DFT results

Crystal, Space group, Theory, Result
C2H4O2N2, "P2_1/c, monoclinic", r2SCAN+rVV10, EFG Vzz (N) 8.71 ×10²¹ V/m²; EFG asymmetry parameter η at the N site 0.88; absolute value of eQV_zz/h at the nitrogen nucleus 4.30 MHz; maximum nitrogen nuclear quadrupole resonance (NQR) frequency 4.17 MHz
C6H5NO4S, "P2_1/c, monoclinic", r2SCAN+rVV10, EFG Vzz (N) -1.78 ×10²¹ V/m²; EFG asymmetry parameter η at the N site 0.65; absolute value of eQV_zz/h at the nitrogen nucleus 0.881 MHz; maximum nitrogen nuclear quadrupole resonance (NQR) frequency 0.803 MHz; EFG Vzz (S) 16.4 ×10²¹ V/m²; EFG asymmetry parameter η at the S site 0.41
Sc5P4Se, "I4/m, tetragonal", DFT-r2SCAN, EFG Vzz (P) -0.72 ×10²¹ V/m²; EFG asymmetry parameter η at the P site 0.09; EFG Vzz (Se) -1.80 ×10²¹ V/m²; EFG asymmetry parameter η at the Se site 0.00
Sc2InSn, P4/mmm, DFT-r2SCAN, EFG Vzz (Sc) -1.25 ×10²¹ V/m²; EFG asymmetry parameter η at the Sc site 0.87; absolute value of eQV_zz/h at the scandium nucleus 6.66 MHz; maximum scandium nuclear quadrupole resonance (NQR) frequency 1.31 MHz; EFG Vzz (In) -17.5 ×10²¹ V/m²; EFG asymmetry parameter η at the In site 0.00
Sc2Co5GeB2, P4/mbm, DFT-r2SCAN, EFG Vzz (Sc) -2.76 ×10²¹ V/m²; EFG asymmetry parameter η at the Sc site 0.03; absolute value of eQV_zz/h at the scandium nucleus 14.7 MHz; maximum scandium nuclear quadrupole resonance (NQR) frequency 3.14 MHz; EFG Vzz (Ge) 7.74 ×10²¹ V/m²; EFG asymmetry parameter η at the Ge site 0.00
Mg3HgCl8, "R-3m, rhombohedral", r2SCAN+rVV10, EFG Vzz (Mg) 0.37 ×10²¹ V/m²; EFG asymmetry parameter η at the Mg site 0.83; absolute value of eQV_zz/h at the magnesium nucleus 1.76 MHz; maximum magnesium nuclear quadrupole resonance (NQR) frequency 0.479 MHz
MgMoFe4, F-43m, DFT-r2SCAN, EFG Vzz (Mg) 0.00 ×10²¹ V/m²; EFG Vzz (Mo) 0.00 ×10²¹ V/m²; EFG Vzz (Fe) -8.70 ×10²¹ V/m²; EFG asymmetry parameter η at the Fe site 0.00
MgAg2Ga8, C2/m, DFT-r2SCAN, EFG Vzz (Mg) -0.86 ×10²¹ V/m²; EFG asymmetry parameter η at the Mg site 0.65; absolute value of eQV_zz/h at the magnesium nucleus 4.16 MHz; maximum magnesium nuclear quadrupole resonance (NQR) frequency 1.16 MHz; EFG Vzz (Ag) 4.46 ×10²¹ V/m²; EFG asymmetry parameter η at the Ag site 0.88
Fr2RbBiF6, "P2_1/c, monoclinic", DFT-r2SCAN, EFG Vzz (Bi) 1.18 ×10²¹ V/m²; EFG asymmetry parameter η at the Bi site 0.75; absolute value of eQV_zz/h at the bismuth nucleus 12.0 MHz; maximum bismuth nuclear quadrupole resonance (NQR) frequency 1.91 MHz
ScMoN2, R-3m, DFT-r2SCAN, EFG Vzz (Sc) 0.53 ×10²¹ V/m²; EFG asymmetry parameter η at the Sc site 0.26; absolute value of eQV_zz/h at the scandium nucleus 2.80 MHz; maximum scandium nuclear quadrupole resonance (NQR) frequency 0.595 MHz; EFG Vzz (Mo) -3.69 ×10²¹ V/m²; EFG asymmetry parameter η at the Mo site 0.25
Na4RaBr6, "Cmcm, orthorhombic", r2SCAN+rVV10, EFG Vzz (Ra) 7.24 ×10²¹ V/m²; EFG asymmetry parameter η at the Ra site 0.39
Ba5P2, C2/c, r2SCAN+rVV10, EFG Vzz (P) -1.75 ×10²¹ V/m²; EFG asymmetry parameter η at the P site 0.80